FeB (P-6m2) by rVV10 => density of states within about 0.4 eV of the Fermi level 0.531 states/eV per atom
Sr2Au3Zn4Al (C222) by r²SCAN+SOC => density of states within about 0.4 eV of the Fermi level 0.417 states/eV per atom